Calculated properties

We ran r2SCAN on BaPd2Ga5 (Immm) and found that its L* is 85, its a* is -1, its CIELAB yellow-blue coordinate b* is 6 and its C* (CIELAB color) is 6.